Simulation summary

1. 6H-SiC (#186), initial structure: P63mc: LDA (remark: doubtful: it includes the strain energy of another functional's geometry) total energy per atom referenced to the zinc-blende (B3) structure -1.01 meV atom⁻¹